DFT results

[PET-OMAD-S (machine-learned potential)] Cd5SSeTe3 [R3m]: unit-cell volume (hexagonal axes) = 929.1 Å³, number of formula units Z = 3
[HSEsol+SOC] BaCaLi2Sb2 [P-3m1]: unit-cell volume = 162.4 Å³, number of formula units Z = 1
[HSE] Mg2STe [R3m]: unit-cell volume (hexagonal axes) = 667.9 Å³, number of formula units Z = 6
[HSE] AlIn3N2PSb [Cm]: unit-cell volume (16 atoms) = 329.3 Å³, volume per atom = 20.58 Å³
[GGA-PBEsol] P2ScZr [P4/mmm]: unit-cell volume (4 atoms) = 71.81 Å³, volume per atom = 17.95 Å³
[r²SCAN] AlBeLiO3 [R3m]: unit-cell volume (hexagonal axes, 18 atoms) = 137.5 Å³
[HSE06+D3(BJ)] InSbSe2Te [Cm]: unit-cell volume = 264.8 Å³, number of atoms in the cell = 10, volume per atom = 26.48 Å³
[GAM] CdSe3TeZn3 [R3m]: unit-cell volume (hexagonal axes) = 673.6 Å³, number of formula units Z = 3, volume per atom = 28.07 Å³
[r²SCAN] HfN3Sc2 [P-3m1]: unit-cell volume (Z = 1) = 68.58 Å³
[r²SCAN+SOC] Pd2LiCd5 [Cmmm]: unit-cell volume = 285.1 Å³, number of atoms in the cell = 16
[r²SCAN] YAl2As [P4/mmm]: unit-cell volume = 256.0 Å³, number of atoms in the cell = 12
[rVV10] SnWS2Se2 [Cm]: unit-cell volume (12 atoms) = 289.2 Å³
[GGA-PBE] rock-salt yttrium monosulfide: unit-cell volume = 169.0 Å³, number of formula units Z = 4
[SevenNet-l3i5 (machine-learned potential)] CNTiW [R3m]: unit-cell volume (hexagonal axes) = 122.1 Å³, number of atoms in the cell = 12
[ωB97X] La2O6PdZn [R-3]: unit-cell volume (hexagonal axes) = 379.0 Å³, number of atoms in the cell = 30, volume per atom = 12.63 Å³
[SevenNet-0 (machine-learned potential)] CdCu2O4Si [Pmn21]: unit-cell volume = 199.1 Å³, number of formula units Z = 2